Simulation summary

Formula  Symmetry  Method  Result
langasite-type Ca3Ga3TaSi2O14  -  LDA  volume of the conventional unit cell 271.4 Å³; number of formula units Z 1; volume per atom 11.80 Å³
GaB4P4Sb  No. 82  AM05  conventional cell volume 287.1 Å³; number of formula units Z 2; volume per atom 14.35 Å³
Pb2Bi2Te5 (lead bismuth telluride)  No. 8  SevenNet-l3i5 (machine-learned potential)  unit-cell volume 675.5 Å³; number of formula units Z 2; volume per atom 37.53 Å³
intermetallic Rh5PtAl6  No. 65  HSE12  unit cell volume 318.1 Å³; number of formula units Z 2
TaFeAs (tantalum iron arsenide)  No. 62  r2SCAN  unit-cell volume (Z = 4) 167.2 Å³; volume per atom 13.93 Å³
Pt3NiGeSi3  Pm  SevenNet-l3i5 (machine-learned potential)  volume of the conventional unit cell 119.2 Å³; number of atoms in the cell 8
intermetallic LaLi2Al3  No. 191  MACE-MPA-0 (machine-learned potential)  unit cell volume (6 atoms) 116.5 Å³; volume per atom 19.42 Å³
LiMgPt3Si (lithium magnesium platinum silicide)  No. 160  PET-OMAD-S (machine-learned potential)  conventional cell volume (hexagonal axes, 18 atoms) 279.3 Å³; volume per atom 15.51 Å³
SrAu3  R-3m  PET-OMat-S (machine-learned potential)  unit-cell volume (hexagonal axes) 296.7 Å³; number of atoms in the cell 12; volume per atom 24.72 Å³
PbSnSe2 (lead tin selenide)  No. 12  PBEsol  unit cell volume (Z = 6) 654.9 Å³
intermetallic Zr3Sc3Ru2Pd4  No. 139  PBEsol  unit cell volume (24 atoms) 415.0 Å³
MgCr3O6 (magnesium chromium oxide)  No. 65  PBE+U  volume of the conventional unit cell (Z = 2) 216.4 Å³
LiSbSe2  P3m1  r2SCAN  unit cell volume 117.3 Å³; number of formula units Z 1; volume per atom 29.32 Å³
intermetallic Ag2InSn  No. 187  PBE  unit cell volume 88.65 Å³; number of formula units Z 1; volume per atom 22.16 Å³
Sb3AsS2Se4  No. 8  rVV10  volume of the conventional unit cell (20 atoms) 525.5 Å³
Co3Ge (cobalt germanide)  No. 221  LAK  unit cell volume (Z = 1) 50.51 Å³